First-principles data

Compound & Space group & Theory & Cell volume [Å³] & Number of atoms in the cell \\
\hline
Al1 Co2 Ni1 & I4/mmm, No. 139 & GGA-PBE & 91.22 & 8 \\